Simulation summary

crystal  symmetry  functional  remark  result
monoclinic PdEuGe  P21/c  DFT-r2SCAN  -  E_hull 26 meV per atom; cohesive energy (E_coh) 4.22 eV per atom; D(EF) 0.50 per eV per atom; bare Sommerfeld coefficient 3.57 mJ/(mol K²); mass per unit volume 8.35 g/cm³
amorphous FeYB (atomic ratio Fe:Y:B = 67:20:13)  -  DFT-r2SCAN  a learned potential made the glass  vibrational contribution to the entropy at 300 K 3.60 k_B per atom; zero-point energy per atom 40.0 meV per atom
monoclinic Ti12BaS16  Cm  DFT-r2SCAN  -  E_hull 0.0 meV per atom; cohesive energy (E_coh) 5.37 eV per atom; D(EF) 0.46 per eV per atom; bare Sommerfeld coefficient 31.6 mJ/(mol K²); mass per unit volume 3.83 g/cm³
hexagonal Nb4GePN2  P-6m2  PBEsol+DMFT  -  Sommerfeld coefficient 9.592 mJ/(mol K²)